DFT results

- Re2P5 (space group P-1): DFT-r2SCAN cell volume 439.0 Å³, number of atoms in the cell 28
- Ir<sub>2</sub>RbAs<sub>2</sub> (space group I4/mmm): PET-OMat-S (machine-learned potential) unit cell volume (10 atoms) 235.4 Å³
- Zn<sub>8</sub>Pd<sub>3</sub> (space group C2/m): DFT-PBEsol unit cell volume 301.3 Å³, number of atoms in the cell 22
- PtCuY<sub>2</sub>Ba<sub>2</sub>O<sub>8</sub> (space group Pnma): r2SCAN+U volume of the conventional unit cell 776.2 Å³, number of atoms in the cell 56
- Li<sub>9</sub>NTe<sub>3</sub> (space group Pm-3m): DFT-PBEsol unit cell volume (Z = 1) 219.4 Å³
- B1 scandium antimonide: DFT-r2SCAN volume of the conventional unit cell 203.6 Å³, number of atoms in the cell 8
- V2MoNi (space group P4/mmm): DFT-HSE06 cell volume V 51.82 Å³, number of atoms in the cell 4
- ZrHf<sub>2</sub>CN<sub>2</sub> (space group Imm2): DFT-PBE unit cell volume 145.6 Å³, number of atoms in the cell 12, volume per atom 12.13 Å³
- LuMn2Sb2 (space group P-3m1): DFT-r2SCAN unit cell volume 120.1 Å³, number of atoms in the cell 5, volume per atom 24.03 Å³
- WC-type vanadium nitride (space group P-6m2): DFT-PBE volume of the conventional unit cell 17.20 Å³, number of atoms in the cell 2
- InPt<sub>2</sub>La<sub>2</sub> (space group P4/mbm): DFT-r2SCAN unit cell volume 247.9 Å³, number of formula units Z 2
- Co2SiO5 (space group Cmc21): PBE+U unit cell volume (32 atoms) 366.4 Å³
- AuEuAs (space group P6<sub>3</sub>/mmc): DFT-r2SCAN unit-cell volume 141.9 Å³, number of atoms in the cell 6
- Sc<sub>8</sub>AsP<sub>3</sub>S<sub>4</sub> (space group R-3m): DFT-PBEsol volume of the unit cell (hexagonal axes) 855.9 Å³, number of atoms in the cell 48
- GaAl2N3 (space group Imm2): DFT-r2SCAN unit cell volume (Z = 2) 128.9 Å³
- SnZrBa<sub>2</sub>O<sub>6</sub> (space group Fm-3m): DFT-HSE06 cell volume (Z = 4) 574.1 Å³, volume per atom 14.35 Å³